{"formula": "In2NTe", "sg": "R-3m, No. 166", "xc": "GGA-PBE", "unit cell volume (hexagonal axes) [Å³]": 252.3, "number of atoms in the cell": 12}
{"formula": "Zr3VSi4C8", "sg": "P1, No. 1", "xc": "GGA-PBEsol", "cell volume V [Å³]": 193.6, "number of atoms in the cell": 16, "volume per atom [Å³]": 12.10}